Simulation summary

intermetallic NiPtBi in #164 by r2SCAN+rVV10 -> bare intraband plasma frequency ħω_p 3.96 eV, minimum unscreened ħω_p over polarizations 2.82 eV, energy of the lowest plasmon mode 13.33 eV, Q_LSP (−ε′/ε″) at 633 nm 0.21, solar absorptance of an opaque sample 36 %, T_lum (film thickness 10 nm) 20 %
NbPd5As in P4/mmm by r2SCAN -> bare intraband plasma frequency ħω_p 2.70 eV, minimum unscreened ħω_p over polarizations 2.09 eV, energy of the lowest plasmon mode 21.16 eV, Q_LSP (−ε′/ε″) at 633 nm 0.06, solar absorptance of an opaque sample 41 %, T_lum (film thickness 10 nm) 17 %
Y3ZrPd12 in P4/mmm by r2SCAN -> bare intraband plasma frequency ħω_p 3.98 eV, energy of the lowest plasmon mode 9.43 eV, solar absorptance of an opaque sample 49 %, T_lum (film thickness 10 nm) 14 %, width of the energy range where the principal components of Re ε differ in sign 0.00 eV, average interband contribution to Im(ε) in the 800–2500 nm range 6.3
La2NiCu3Ge4 (lanthanum nickel copper germanide) in #115 by r2SCAN -> bare intraband plasma frequency ħω_p 4.33 eV, minimum unscreened ħω_p over polarizations 3.36 eV, energy of the lowest plasmon mode 14.64 eV, Q_LSP (−ε′/ε″) at 633 nm 0.08, solar absorptance of an opaque sample 42 %, T_lum (film thickness 10 nm) 29 %
intermetallic GaSnBi2 in #123 by r2SCAN+rVV10 -> bare intraband plasma frequency ħω_p 8.13 eV, minimum unscreened ħω_p over polarizations 7.57 eV, energy of the lowest plasmon mode 13.39 eV, Q_LSP (−ε′/ε″) at 633 nm 0.80, solar absorptance of an opaque sample 20 %, T_lum (film thickness 10 nm) 10 %
intermetallic HfZrMnFe in #216 by r2SCAN -> bare intraband plasma frequency ħω_p 5.26 eV, energy of the lowest plasmon mode 17.40 eV, solar absorptance of an opaque sample 43 %, T_lum (film thickness 10 nm) 35 %, average interband contribution to Im(ε) in the 800–2500 nm range 24
bcc La by r2SCAN -> bare intraband plasma frequency ħω_p 4.88 eV, energy of the lowest plasmon mode 8.49 eV, Q_LSP (−ε′/ε″) at 633 nm 0.55, solar absorptance of an opaque sample 28 %, T_lum (film thickness 10 nm) 22 %, average interband contribution to Im(ε) in the 800–2500 nm range 51
Sc6As2Te3S in #12 by r2SCAN -> bare intraband plasma frequency ħω_p 2.59 eV, minimum unscreened ħω_p over polarizations 1.73 eV, energy of the lowest plasmon mode 17.26 eV, solar absorptance of an opaque sample 59 %, T_lum (film thickness 10 nm) 48 %, width of the energy range where the principal components of Re ε differ in sign 0.46 eV
Mg2Ir5ZnP2 (magnesium iridium zinc phosphide) in #127 by r2SCAN -> bare intraband plasma frequency ħω_p 4.05 eV, minimum unscreened ħω_p over polarizations 2.86 eV, energy of the lowest plasmon mode 20.58 eV, Q_LSP (−ε′/ε″) at 633 nm 0.06, solar absorptance of an opaque sample 42 %
intermetallic Sr5Zn3 in #123 by r2SCAN -> bare intraband plasma frequency ħω_p 3.80 eV, minimum unscreened ħω_p over polarizations 3.65 eV, energy of the lowest plasmon mode 9.01 eV, Q_LSP (−ε′/ε″) at 633 nm 1.2, solar absorptance of an opaque sample 34 %, T_lum (film thickness 10 nm) 50 %
intermetallic CaSc2Pd3 in #123 by r2SCAN -> bare intraband plasma frequency ħω_p 5.62 eV, minimum unscreened ħω_p over polarizations 5.41 eV, energy of the lowest plasmon mode 10.41 eV, Q_LSP (−ε′/ε″) at 633 nm 0.84, solar absorptance of an opaque sample 36 %, T_lum (film thickness 10 nm) 51 %
intermetallic HfZr6Rh2 in #12 by r2SCAN -> bare intraband plasma frequency ħω_p 3.36 eV, minimum unscreened ħω_p over polarizations 2.73 eV, energy of the lowest plasmon mode 16.89 eV, Q_LSP (−ε′/ε″) at 633 nm 0.17, solar absorptance of an opaque sample 37 %, T_lum (film thickness 10 nm) 20 %
Y2Ni4PdGa3 in P-4m2 by r2SCAN -> bare intraband plasma frequency ħω_p 4.07 eV, minimum unscreened ħω_p over polarizations 3.14 eV, energy of the lowest plasmon mode 14.27 eV, Q_LSP (−ε′/ε″) at 633 nm 0.34, solar absorptance of an opaque sample 36 %, T_lum (film thickness 10 nm) 27 %
intermetallic TbOsGa3 in #221 by r2SCAN -> bare intraband plasma frequency ħω_p 3.56 eV, solar absorptance of an opaque sample 48 %, T_lum (film thickness 10 nm) 21 %, average interband contribution to Im(ε) in the 800–2500 nm range 21
intermetallic LaIrAl3 in #107 by r2SCAN -> bare intraband plasma frequency ħω_p 4.65 eV, minimum unscreened ħω_p over polarizations 3.66 eV, energy of the lowest plasmon mode 14.64 eV, Q_LSP (−ε′/ε″) at 633 nm 0.31, solar absorptance of an opaque sample 38 %, T_lum (film thickness 10 nm) 30 %
Y2Ru3PtSi4 (yttrium ruthenium platinum silicide) in #115 by r2SCAN -> bare intraband plasma frequency ħω_p 3.95 eV, minimum unscreened ħω_p over polarizations 3.64 eV, energy of the lowest plasmon mode 17.79 eV, solar absorptance of an opaque sample 46 %, T_lum (film thickness 10 nm) 27 %, width of the energy range where the principal components of Re ε differ in sign 0.00 eV